First-principles data

When LiUN2 [#141] is calculated with r²SCAN, the highest zone-centre vibrational wavenumber excluding the longitudinal-optical (LO) shift is 512 cm⁻¹, the fraction of the total IR intensity in the strongest line is 58 %, the integrated molar absorption coefficient of the strongest IR line is 4785 km/mol per formula unit, the volume-normalized sum of all IR mode intensities is 153.64 km/mol per Å³ and the ν (strongest IR line) is 455 cm⁻¹.